Simulation summary

LDA predicts that Y₂PTe (R3̄m, #166) has a volume of the conventional unit cell (hexagonal axes, 12 atoms) of 291.6 Å³ and a volume per atom of 24.30 Å³.